Crystal; Symmetry; Case; Functional; Remark; Result
rhombohedral Na₂Mn₃Cl₈; R3̄m; ↑↑↓; optB86b-vdW+U; -; "largest on-site spin moment 4.604 Bohr magnetons; energy difference ΔE with respect to the FM-initialised solution -0.886 meV per Mn atom"
(001) orthorhombic Pd₂Ni surface; Immm; 12.2 Å thick; HISS; doubtful: the cells may be in different spin or electronic states, so their differences needn't come from the stated change; largest on-site spin moment 1.618 Bohr magnetons
tetragonal LaNiNb₂O₇Cl; P4/mmm; -; hybrid DFT (HSE06); -; largest on-site spin moment 1.768 Bohr magnetons
monoclinic SrMg₂NiF₈; P2/m; ↑↑↓; DFT (r2SCAN); -; "largest on-site spin moment 1.731 Bohr magnetons; ΔE with respect to the FM-start solution -0.320 meV per Ni atom"
orthorhombic CsNpCuS₃; Cmcm; -; HISS; -; largest on-site spin moment 2.898 Bohr magnetons
monoclinic K₄H₂ClBr; P2/m; neutral Fᵢ, 32-atom simulation cell; DFT-PBEsol; doubtful: the result may have an error that comes from the set-up or the analysis; largest on-site spin moment 0.024 Bohr magnetons
cubic spinel Ge₃N₄; -; Re_Ge (6-fold site), 1-in-12 replacement; DFT (r2SCAN); doubtful: differences from other cells or methods may come from unequal k-meshes, smearings or other settings; largest on-site spin moment 1.684 Bohr magnetons